With r²SCAN+U, we obtain for PrGaO3 [R-3c] a unit cell volume (hexagonal axes, 30 atoms) of 348.3 Å³.
Calculations on Al3BN2Sb2 [P3m1] with HISS yield a unit cell volume of 130.3 Å³ and a number of atoms in the cell of 8.
Calculations on KLaSe2 [P63/mmc] with r²SCAN+rVV10 yield a unit cell volume (Z = 2) of 255.8 Å³.
With revPBE, we obtain for monoclinic BBr3O7Pb7 [C2/c] (remark: it relaxed far from the starting structure) a unit cell volume (144 atoms) of 3629 Å³.